First-principles data

Formula	Symmetry	Method	Result
wurtzite GaP	P63mc	r2SCAN+rVV10	unit cell volume 80.36 Å³; number of atoms in the cell 4
Sr₂H₃NO₆	#189	MACE-MPA-0 (machine-learned potential)	unit-cell volume 142.0 Å³; number of atoms in the cell 12
Ga₄B₄As₆BiSb	#6	r²SCAN	unit cell volume 314.3 Å³; number of formula units Z 1
EuYPd₆	#123	r²SCAN	conventional cell volume (16 atoms) 280.6 Å³